First-principles data

| crystal | space group | system | theory | Seebeck coefficient with 10¹⁹ electrons per cm³ at 600 K by AMSET [μV/K] | peak power factor with electrons at 600 K by AMSET [μW/(cm K²)] | peak power factor with electrons at 600 K by AMSET along the best axis [μW/(cm K²)] | ratio of the best axis's peak power factor with electrons at 600 K by AMSET to the worst axis's at that doping | peak figure of merit with electrons at 600 K for an assumed lattice |
|---|---|---|---|---|---|---|---|---|
| Ba1 P2 Th1 | R-3m, rhombohedral | temperature: 600, bands: hse06, carriers: electrons, doping: 19 | AMSET without the carriers' screening of phonons (r2SCAN's bands fitted to HSE06's, with spin-orbit coupling) | -341 | 17.5 | 18.0 | 1.0 | 0.63 |
| HgSe4 | P3121 | temperature: 600, bands: hse06, carriers: electrons, doping: 19 | AMSET without the carriers' screening of phonons (r2SCAN's bands fitted to HSE06's, with spin-orbit coupling) | -439 | 12.1 | 20.5 | 2.6 | 0.50 |
| Ca1 Ce1 La2 N4 | C2/m, monoclinic | temperature: 600, bands: hse06, carriers: electrons, doping: 19 | AMSET without the carriers' screening of phonons (r2SCAN's bands fitted to HSE06's, with spin-orbit coupling) | -385 | 17.7 | 25.4 | 2.4 | 0.57 |